Calculated properties

Within r2SCAN + spin-orbit coupling, Sn3O2F2 [Pnma] is found to have an energy separation of the spin-split valence bands of 0.00 meV, a valence-band spin-splitting coefficient α of 0.00 eV Å, a spin splitting of the conduction band of 0.00 meV and a conduction-band spin-splitting coefficient α of 0.00 eV Å. C9H11ClN4 [P-1] was studied in r2SCAN + spin-orbit coupling, where its energy separation of the spin-split valence bands equals 0.00 meV, its valence-band spin-splitting coefficient α equals 0.00 eV Å, its spin splitting of the conduction band equals 0.00 meV and its conduction-band spin-splitting coefficient α equals 0.00 eV Å.